Calculated properties

[HSE03] Au2MgBa (space group R-3m, #166): conventional cell volume (hexagonal axes) = 329.5 Å³, number of atoms in the cell = 12, volume per atom = 27.46 Å³
[GGA-PBEsol] Pt2Rh (space group Immm, #71): conventional cell volume = 87.11 Å³, number of formula units Z = 2
[HSE] ZnZr3N (space group Pm-3m, #221): unit cell volume (5 atoms) = 86.61 Å³
[r²SCAN] InPd2F7 (space group P21212, #18): unit cell volume (Z = 8) = 1127 Å³
[HSE] TaLaO4 (space group C2/c, #15): unit-cell volume = 335.5 Å³, number of atoms in the cell = 24, volume per atom = 13.98 Å³
[SevenNet-l3i5+D3(BJ) (machine-learned potential)] BiSb3S6 (space group R3m, #160): volume of the conventional unit cell (hexagonal axes) = 705.2 Å³, number of atoms in the cell = 30
[rVV10] EuKPSe4 (space group P21/m, #11): unit-cell volume = 409.1 Å³, number of formula units Z = 2
[r²SCAN] AlCsF3 (space group Fm-3m, #225): cell volume V = 703.6 Å³, number of formula units Z = 8
[PET-OMAD-S (machine-learned potential)] Y2ScInN4 (space group R3m): cell volume V (hexagonal axes) = 312.9 Å³, number of formula units Z = 3
[GGA-PBE] InTlCu2S4 (space group I-4, #82): unit-cell volume (Z = 2) = 359.3 Å³
[r²SCAN] HfCaO3 (space group Cmcm, #63): volume of the conventional unit cell (20 atoms) = 248.6 Å³
[GGA-PBEsol] CaLaGdCu6 (space group P-6m2): volume of the conventional unit cell (9 atoms) = 169.2 Å³
[GGA-PBEsol] Zn2NiIr2FeTa2 (space group P-4m2, #115): cell volume (8 atoms) = 110.1 Å³, volume per atom = 13.76 Å³
[GGA-PBEsol] NaLiAl2Si4O12 (space group C2): unit cell volume = 400.5 Å³, number of formula units Z = 2, volume per atom = 10.01 Å³
[GGA-PBEsol] spinel Zr3N4: unit cell volume (56 atoms) = 749.4 Å³
[LDA] SnPbCu2Te5 (space group P3m1, #156): unit cell volume = 227.6 Å³, number of formula units Z = 1, volume per atom = 25.28 Å³